DFT results

formula & theory & bulk modulus B [GPa] & measured \\
\hline
SnTi$_{2}$C MAX phase & DFT (r2SCAN) & 146 & bulk modulus = 152 GPa (MAX phase) \\